Formula, Space group, Theory, Result
tetragonal TlCs4F5, "I4, no. 79", GGA-PBEsol, volume of the unit cell (20 atoms) 507.9 Å³
orthorhombic SnHf2Ba3O9, "Immm, no. 71", r²SCAN, volume of the unit cell (Z = 4) 864.0 Å³